DFT results

Compound, Space group, System, Functional, Magnetic moment per atom [μB/atom]
Fe5Al, C2/m, spins ferromagnetic, LDA, 1.54